Computed values

| formula | symmetry | method | remark | result |
|---|---|---|---|---|
| HfIr3B2 | P6/mmm | r²SCAN | - | total magnetic moment 0.00 μB/formula unit |
| B3CFe8 | No. 89 | WC | another spin order may be lower | total magnetic moment 14.58 μB per formula unit |
| NaCN (sodium cyanide) | No. 44 | r2SCAN+rVV10 | - | net magnetic moment 0.00 μB per formula unit |
| Pt5SeY3 | No. 139 | r²SCAN | - | total spin moment 0.00 μB per formula unit |
| Fe3Si | Fm-3m | r2SCAN+rVV10 | - | total magnetic moment per formula unit 6.55 μB |
| Co2NiPt | No. 123 | GGA-PBEsol | - | magnetic moment per formula unit 4.58 μB |
| HgK2Sn | No. 63 | r²SCAN | - | magnetic moment per formula unit 0.00 μB |
| KLuO2 | R-3m | HSE | - | net magnetisation per formula unit 0.00 μB |
| Co2NiRu | No. 123 | optB88-vdW | another spin order may be lower | magnetic moment 3.63 μB/formula unit |
| Co4FeHf | No. 216 | HISS | - | total spin moment per formula unit 8.58 μB |
| F6IrNa3 | No. 14 | r²SCAN | - | magnetic moment 0.00 μB per formula unit |
| B2C2Ca | No. 140 | HSE | - | magnetic moment 0.00 μB per formula unit |
| Be2Cs2O12S3 | No. 8 | r²SCAN | - | total spin moment 0.00 μB/formula unit |
| K2RhO3 | Immm | r²SCAN | - | total magnetic moment 0.00 μB/formula unit |
| Fe2Ni5Pt | No. 123 | GGA-PBE | another spin order may be lower | net magnetic moment 9.50 μB/formula unit |
| KFeO2 (potassium monoferrite) | No. 46 | r²SCAN | - | magnetic moment 0.00 μB/formula unit |